r2SCAN predicts that the 99Ru Mössbauer parameters of Sc5Ru4Cd (#123) has a ⟨δ⟩ relative to Ru metal of -0.09 mm/s.